formula & space group & theory & remark & result \\
\hline
Zr$_3$Nb$_2$Ge$_3$ & No. 12 & r²SCAN & - & cell volume V 587.8 Å³; number of formula units Z 4 \\
In2Ga2AlP5 & R3m & GFN1-xTB (tight binding) & - & volume of the unit cell (hexagonal axes) 705.2 Å³; number of formula units Z 3 \\
CsAu$_3$O$_2$ & No. 63 & r²SCAN+rVV10 & - & cell volume V (Z = 4) 528.0 Å³; volume per atom 22.00 Å³ \\
DyIr6B4 & P6/mmm & r²SCAN & - & cell volume V 154.2 Å³; number of atoms in the cell 11; volume per atom 14.02 Å³ \\
LaAl$_2$As$_2$ & No. 164 & PBEsol & - & volume of the unit cell (Z = 1) 110.2 Å³; volume per atom 22.04 Å³ \\
Ni$_{14}$CuAl & No. 38 & r²SCAN & - & unit cell volume 342.4 Å³; number of atoms in the cell 32 \\
Bi$_2$Te$_3$ & No. 109 & PBEsol & - & volume of the conventional unit cell (20 atoms) 721.1 Å³ \\
SrRu$_2$Ge$_2$ & No. 139 & HSE06 & - & volume of the conventional unit cell (10 atoms) 192.3 Å³ \\
InGa$_3$P$_3$As & No. 156 & SCAN+rVV10 & - & unit cell volume 175.8 Å³; number of atoms in the cell 8 \\
ScTaCoSi$_2$ & No. 12 & SevenNet-l3i5 (machine-learned potential) & - & unit-cell volume 299.8 Å³; number of formula units Z 4 \\
HfTiNi2 & P21/m & r²SCAN & - & cell volume V (8 atoms) 118.0 Å³ \\
BaRuAsO$_6$ & No. 149 & BLYP & not the ground state & volume of the unit cell (9 atoms) 140.3 Å³ \\